Simulation summary

Crystal, Symmetry, Method, Remark, Result
Fr2BaSrF6, Fm-3m, PBEsol, -, conventional cell volume 936.3 Å³; number of formula units Z 4
hexagonal MnPtGa, "P63/mmc, no. 194", LAK, -, unit cell volume (6 atoms) 94.86 Å³
chalcopyrite AgGaSe2, -, LDA, -, cell volume V (Z = 4) 381.7 Å³; volume per atom 23.86 Å³
Y3Mg3RhCuGa, "P-6, no. 174", r²SCAN, -, conventional cell volume 194.0 Å³; number of formula units Z 1
RbPb2SbTe, "R3m, no. 160", r2SCAN+rVV10, -, cell volume V (hexagonal axes) 560.7 Å³; number of formula units Z 3
wurtzite InAs, "P63mc, no. 186", r²SCAN, -, cell volume 113.6 Å³; number of atoms in the cell 4
Ga2NAs, P3m1, PBEsol+D3(BJ), -, cell volume (8 atoms) 132.1 Å³
CsRbCd2F6, P4/mmm, r²SCAN, -, cell volume V (10 atoms) 175.6 Å³; volume per atom 17.56 Å³
Cd4FeOSe4, "I-4, no. 82", r²SCAN, -, cell volume (20 atoms) 493.8 Å³; volume per atom 24.69 Å³
GaAl4As4P, "I-4m2, no. 119", PET-OMat-S (machine-learned potential), -, unit-cell volume 460.4 Å³; number of formula units Z 2; volume per atom 23.02 Å³
PdPtGe2, "Pmn21, no. 31", PBEsol, -, cell volume V (Z = 2) 128.1 Å³; volume per atom 16.01 Å³
La3Si2O, "C2/c, no. 15", r²SCAN, -, unit cell volume (Z = 4) 607.2 Å³
AgBiO2, "R-3m, no. 166", MACE-MPA-0 (machine-learned potential), -, cell volume (hexagonal axes) 227.0 Å³; number of formula units Z 3; volume per atom 18.92 Å³
2H-SnS2, -, r2SCAN+D3(BJ), -, cell volume V 69.04 Å³; number of atoms in the cell 3
Mo4C3, "Cmmm, no. 65", r2SCAN+SOC, -, unit cell volume 156.2 Å³; number of atoms in the cell 14
ZnVN2, "R-3m, no. 166", TM, -, conventional cell volume (hexagonal axes) 111.4 Å³; number of atoms in the cell 12; volume per atom 9.286 Å³
Sr4Cd3Si5, P-6m2, r²SCAN, -, unit cell volume 312.0 Å³; number of atoms in the cell 12
LaScPtFeZn4, "Amm2, no. 38", HSE06, doubtful, volume of the conventional unit cell 302.2 Å³; number of atoms in the cell 16; volume per atom 18.89 Å³
YCoMn, "Pmma, no. 51", r²SCAN, -, conventional cell volume 104.0 Å³; number of formula units Z 2
Cu2Mg2CdTe4, P-3m1, r2SCAN+rVV10, -, unit-cell volume 215.4 Å³; number of atoms in the cell 9; volume per atom 23.93 Å³
Sc2NbVSi2, "P-4m2, no. 115", MACE-MPA-0 (machine-learned potential), -, cell volume V (Z = 1) 105.0 Å³
TaNi6Tl, "P4/mmm, no. 123", HISS, -, unit cell volume (8 atoms) 98.52 Å³
beta-CsPbI3, -, r²SCAN, -, unit cell volume 495.1 Å³; number of formula units Z 2
CaGe2, "P-3m1, no. 164", r²SCAN, -, unit-cell volume 69.00 Å³; number of formula units Z 1
In3PSb2, "Imm2, no. 44", PBE, -, cell volume 399.1 Å³; number of atoms in the cell 12; volume per atom 33.26 Å³
LuYOsCu, "F-43m, no. 216", PBE, -, volume of the unit cell (16 atoms) 315.0 Å³
Ge5Si10C, "P3m1, no. 156", PBEsol, -, conventional cell volume 316.0 Å³; number of atoms in the cell 16
Cu2FeAlO4, "P-3m1, no. 164", r²SCAN, "doubtful: the run may have ended in a false, metastable or unconverged electronic or spin state", unit cell volume (Z = 1) 80.30 Å³; volume per atom 10.04 Å³
TaIrB3, "Cmcm, no. 63", r²SCAN, -, unit-cell volume 190.6 Å³; number of atoms in the cell 20; volume per atom 9.530 Å³
In4GaAs5, "I-4, no. 82", PBEsol, -, conventional cell volume 540.7 Å³; number of formula units Z 2
Li2PbGeS4, "I-42m, no. 121", r²SCAN, -, cell volume V 334.9 Å³; number of formula units Z 2
WRh6Sn, "P4/mmm, no. 123", r²SCAN, -, unit cell volume 116.7 Å³; number of formula units Z 1